When KLuGe₂O₆ (C2/c) is calculated with r2SCAN (remark: no self-trapped carrier was found), the electron self-trapping energy is 0.00 eV.